Computed values

Q: What does r²SCAN give for CaZn2P2 (space group P-3m1)?
A: The E_hull is 0.0 meV atom⁻¹, the E_coh is 3.21 eV per atom and the density is 4.07 g/cm3.

Task: estimate the r²SCAN result for ZrO2 (zirconia) (space group P4/n).
Answer: E_hull 48 meV atom⁻¹, E_coh 7.48 eV per atom and density 6.23 g/cm3
Measurements on ZrO2 (phase not stated) find a cohesive energy of 7.6 eV per atom and a density of 5.76 g/cm³.

Task: estimate the r²SCAN result for Cs2SrPuO6 (space group Fm-3m).
Answer: E_hull 54 meV atom⁻¹, E_coh 4.66 eV per atom, density 6.29 g/cm3 and ΔEf with SOC -2.393 eV per atom

Q: What does r2SCAN+rVV10 give for C8H6BrN3O2 (space group P-1)?
A: The E_hull is 235 meV atom⁻¹, the E_coh is 5.09 eV per atom and the density is 2.02 g/cm3.